With HSE06 + SOC, we obtain for NbCu3O4 [I-42m, #121] an undoped conductivity σ divided by scattering time τ at 900 K of 0.0042 ×10¹⁸ per Ω m s.
Calculations on ZrScSrN3 [P21/m, #11] with DFT-r2SCAN yield a theoretical band gap of 0.3 eV.